Simulation summary

| compound | space group | theory | result |
|---|---|---|---|
| KCuCoBr₅ | C2/c | r2SCAN+U+rVV10 | unit-cell volume 913.3 Å³; number of formula units Z 4; volume per atom 28.54 Å³ |
| YRh(BO₃)₂ | P2/c | DFT (r2SCAN) | unit-cell volume (20 atoms) 208.2 Å³ |